Simulation summary

Calculations on MoHfSb$_{4}$ (Cm) with hybrid DFT (HSE06) yield a volume of the conventional unit cell (Z = 2) of 271.9 Å³. With PET-OMat-S (machine-learned potential), we obtain for WMoN2 (Imm2) a cell volume (8 atoms) of 82.09 Å³ and a volume per atom of 10.26 Å³. With r²SCAN+rVV10, we obtain for CdPtO$_{4}$H$_{2}$ (C2/c) a unit-cell volume (Z = 4) of 338.6 Å³. With r²SCAN+rVV10, we obtain for Ag (P$\bar{3}$1m) a volume of the conventional unit cell (25 atoms) of 444.8 Å³ and a volume per atom of 17.79 Å³. With DFT (r2SCAN), we obtain for MoNb$_{4}$Ti$_{2}$Hf (C2/m) a cell volume V (Z = 6) of 860.2 Å³. Calculations on ordered AlAs$_{0.75}$Sb$_{0.25}$ (P$\bar{4}$m2) with DFT (r2SCAN) yield a unit-cell volume of 195.4 Å³ and a number of atoms in the cell of 8. With DFT (r2SCAN), we obtain for BiCsSiS$_{4}$ (P2$_{1}$/c) a conventional cell volume of 817.9 Å³, a number of atoms in the cell of 28 and a volume per atom of 29.21 Å³. Calculations on Cd$_{2}$Na$_{2}$AsP (P$\bar{4}$m2) with DFT (LDA) yield a cell volume of 127.3 Å³, a number of formula units Z of 1 and a volume per atom of 21.21 Å³. Calculations on GeSiO$_{4}$ (P6$_{3}$mc) with DFT (r2SCAN) yield a cell volume V of 224.4 Å³ and a number of formula units Z of 2. With r²SCAN+D4, we obtain for AcCl$_{3}$ (P6$_{3}$/m) a cell volume of 228.7 Å³ and a number of formula units Z of 2. Calculations on Cs2SrCaI2Br4 (I4/mmm) with M06-SX yield a conventional cell volume (20 atoms) of 865.0 Å³ and a volume per atom of 43.25 Å³. Calculations on Sc$_{2}$O$_{3}$ (R$\bar{3}$c) with MS2 yield a unit cell volume (hexagonal axes, 30 atoms) of 355.3 Å³.